Calculated properties

rhombohedral BiTl2FeO6 (R3, No. 146) by DFT-HSE06 (remark: not the ground state) → volume of the unit cell (hexagonal axes) 408.2 Å³, number of formula units Z 3
chalcopyrite zinc tin nitride (I-42d, No. 122) by MS-B86bl → cell volume (16 atoms) 220.8 Å³
monoclinic AcLaTl2S4 (P2/m, No. 10) by MACE-MPA-0 (machine-learned potential) → cell volume V 247.1 Å³, number of formula units Z 1
orthorhombic Ba2Sr3Pd (Immm, No. 71) by MACE-MPA-0 (machine-learned potential) → unit cell volume (12 atoms) 600.9 Å³
HfMoSn2S8 (C2/m) by DFT-HSE06 → unit cell volume (24 atoms) 555.0 Å³
tetragonal BaAl2ZrSe6 (I-42m, No. 121) by SevenNet-l3i5 (machine-learned potential) → volume of the conventional unit cell (20 atoms) 480.5 Å³
Fe4N (R-3m) by MACE-MPA-0 (machine-learned potential) → volume of the conventional unit cell (hexagonal axes, 15 atoms) 158.9 Å³
rhombohedral TiTaCN (R3m, No. 160) by SevenNet-l3i5 (machine-learned potential) → volume of the unit cell (hexagonal axes, 12 atoms) 126.5 Å³
hexagonal AuPd4In3 (P-6m2, No. 187) by DFT-PBEsol → unit-cell volume (8 atoms) 144.9 Å³, volume per atom 18.11 Å³
rhombohedral RbLi2Sb (R3m, No. 160) by PET-OMat-S (machine-learned potential) → volume of the conventional unit cell (hexagonal axes) 395.3 Å³, number of atoms in the cell 12
KGaGeSe4 (I-4) by HISS → unit cell volume (14 atoms) 415.8 Å³
tetragonal Mg3ZnTe4 (P-4m2, No. 115) by r2SCAN+rVV10 → cell volume 256.1 Å³, number of atoms in the cell 8